Simulation summary

compound, space group, theory, result
monoclinic LiAg3Np2S6, C2/m, DFT (r2SCAN), VBM-referenced center of mass of the occupied S 3p partial DOS -2.82 eV
RbTlGeSe2S, C2/m, r2SCAN+rVV10, VBM-referenced center of mass of the occupied Ge 4s partial DOS -9.62 eV; per-atom electron population of the occupied Ge(4p) states 2.2; per-atom electron population of the occupied Se(4p) states 4.6; VBM-referenced center of mass of the occupied Se 4p partial DOS -1.62 eV; per-atom electron population of the occupied S(3p) states 4.6; VBM-referenced center of mass of the occupied S 3p partial DOS -2.76 eV
NaGdTe4, P4/nbm, r2SCAN+rVV10, VBM-referenced center of mass of the occupied Te 5p partial DOS -3.02 eV
orthorhombic NaAgSnCl4, Imma, r2SCAN+rVV10, VBM-referenced center of mass of the occupied Cl 3p partial DOS -2.88 eV
monoclinic AgPbBrCl2, P2_1/m, r2SCAN+rVV10, VBM-referenced center of mass of the occupied Br 4p partial DOS -2.13 eV; per-atom electron population of the occupied Cl(3p) states 5.5; VBM-referenced center of mass of the occupied Cl 3p partial DOS -2.23 eV
orthorhombic K2BaCeS4, Imma, r2SCAN+rVV10, VBM-referenced center of mass of the occupied Ce 4f partial DOS -0.69 eV; per-atom electron population of the occupied S(3p) states 5.0; VBM-referenced center of mass of the occupied S 3p partial DOS -1.13 eV
orthorhombic PbCoBr4, Cmcm, r2SCAN+U+rVV10, VBM-referenced center of mass of the occupied Br 4p partial DOS -1.92 eV
tetragonal Tl2BaSnSe4, I-42m, r2SCAN+rVV10, VBM-referenced center of mass of the occupied Sn 5s partial DOS -8.38 eV; per-atom electron population of the occupied Sn(5p) states 2.1; per-atom electron population of the occupied Se(4p) states 4.7; VBM-referenced center of mass of the occupied Se 4p partial DOS -2.52 eV
orthorhombic CsZnUS3, Cmcm, r2SCAN+rVV10, VBM-referenced center of mass of the occupied U 5f partial DOS -0.60 eV; per-atom electron population of the occupied S(3p) states 4.8; VBM-referenced center of mass of the occupied S 3p partial DOS -4.34 eV
Cs3InCl4, Cmcm, r2SCAN+rVV10, VBM-referenced center of mass of the occupied Cl 3p partial DOS -2.14 eV
orthorhombic Li3Sr2YbBiSb2, Amm2, r2SCAN+rVV10, VBM-referenced center of mass of the occupied Bi 6p partial DOS -2.61 eV; per-atom electron population of the occupied Sb(5s) states 1.6; VBM-referenced center of mass of the occupied Sb 5s partial DOS -9.50 eV; per-atom electron population of the occupied Sb(5p) states 4.6; VBM-referenced center of mass of the occupied Sb 5p partial DOS -2.59 eV
monoclinic Rb2LiPuBr6, P2_1/c, r2SCAN+U, VBM-referenced center of mass of the occupied Br 4p partial DOS -1.95 eV
rhombohedral Cu3PuSe3, R-3, DFT (r2SCAN), VBM-referenced center of mass of the occupied Se 4p partial DOS -4.16 eV
monoclinic KCo2ScCl8, C2/m, r2SCAN+U+rVV10, VBM-referenced center of mass of the occupied Cl 3p partial DOS -2.06 eV
Cs6TlSb3, P21/m, r2SCAN+rVV10, VBM-referenced center of mass of the occupied Sb 5s partial DOS -7.70 eV; per-atom electron population of the occupied Sb(5p) states 4.4; VBM-referenced center of mass of the occupied Sb 5p partial DOS -0.71 eV
triclinic PaHBr6, P-1, r2SCAN+rVV10, VBM-referenced center of mass of the occupied Br 4p partial DOS -1.45 eV